First-principles data

AgPtTeO<sub>6</sub> [No. 15] was studied in r²SCAN, where its gap slope with pressure equals 11.6 meV/GPa, its theoretical gap slope with log volume equals -1.06 eV, its theoretical least direct gap slope with log volume equals -2.01 eV, its log moment slope with log volume equals -0.70 and its hydrostatic bulk modulus equals 91.4 GPa. tetragonal Hf<sub>2</sub>Si(211) on top of hexagonal Tm(0001) was studied in r2SCAN+rVV10, where its work of separation equals 2.98 J/m², its shortest distance across equals 2.74 Å and its contact potential equals 0.79 eV. Within PBEsol, BaAuGe [No. 194] is found to have a density of states within about 0.4 eV of the Fermi level of 0.729 states/eV per atom. Within PBEsol, Sr<sub>2</sub>PtH<sub>4</sub> [No. 139] is found to have a theoretical band gap of 1.1 eV.